DFT results

We ran LDA (VWN) on monoclinic Zr3Ir6Fe2Co in C2/m, #12 (remark: another spin order may be lower) and found that its total spin moment is 3.61 μB per formula unit.
When Li2SrO2 in Pnma is calculated with r²SCAN, the total spin moment is 0.00 μB per formula unit.
We ran revTPSS on rhombohedral CaRu2HfO6 in R32, #155 (remark: another spin order may be lower) and found that its magnetic moment is 2.00 μB per formula unit.
We ran r²SCAN on Ca2NBr in R-3m and found that its magnetic moment is 0.00 μB per formula unit.
We ran HSE06 on trigonal HfCrN2 in P-3m1, #164 (remark: another spin order may be lower) and found that its magnetic moment is 2.31 μB per formula unit.
We ran r2SCAN+U on tetragonal Fe(BF4)F in P4/n, #85 and found that its total spin moment per formula unit is 0.00 μB.
We ran HSEsol on tetragonal CoPt5Fe2 in I4/mmm, #139 (remark: another spin order may be lower) and found that its magnetic moment is 11.7 μB per formula unit.
When YbMn2Sb2 in P-3m1 is calculated with WC, the net magnetic moment is 0.00 μB/formula unit.
We ran r²SCAN on tetragonal TiV5W4 in P4/mmm, #123 and found that its net moment per formula unit is 2.29 μB.
When CaMoN2 in R3m is calculated with r²SCAN, the total magnetic moment per formula unit is 0.00 μB.
When cubic Y2CoTiO6 in Fm-3m, #225 is calculated with r²SCAN (remark: another spin order may be lower), the net magnetisation is 0.90 μB per formula unit.
When trigonal NiPtGe3 in P-3m1, #164 is calculated with r²SCAN, the net moment is 0.00 μB/formula unit.